Task: estimate the PET-OMat-S (machine-learned potential) result for cubic Mg3Zn in #221.
Answer: cell volume 80.94 Å³ and number of formula units Z 1

Q: What does DFT (PBEsol) give for orthorhombic SnSi5 in #44?
A: The cell volume V is 264.9 Å³ and the number of atoms in the cell is 12.

Task: estimate the r2SCAN+D3(BJ) result for tetragonal LiAgSc2Se4 in #82.
Answer: cell volume (Z = 2) 422.6 Å³

Task: estimate the r2SCAN+rVV10 result for trigonal barium zincate in #152.
Answer: conventional cell volume (12 atoms) 199.6 Å³ and volume per atom 16.63 Å³

Task: estimate the DFT (r2SCAN) result for triclinic Sc3AuO6 in #2.
Answer: unit cell volume 114.6 Å³ and number of atoms in the cell 10

Task: estimate the rev-vdW-DF2 result for monoclinic Sc8Se6Te5S in #6.
Answer: unit cell volume 523.1 Å³ and number of formula units Z 1

Task: estimate the PET-MAD-S 1.6 (machine-learned potential) result for rhombohedral Rb4ZnP2 in #166.
Answer: volume of the unit cell (hexagonal axes, 21 atoms) 804.0 Å³

Q: What does DFT (r2SCAN) give for cubic ZrCoSn in #216?
A: The unit cell volume (Z = 4) is 233.4 Å³.